Within PET-OMat-S (machine-learned potential), NiSi2 [Fm-3m] is found to have a cell volume (Z = 4) of 160.0 Å³.